Compound  Space group  Theory  Cell volume (hexagonal axes, Z = 6) [Å³]
HfNI  R-3m  PET-OMat-S+D3(BJ) (machine-learned potential)  364.8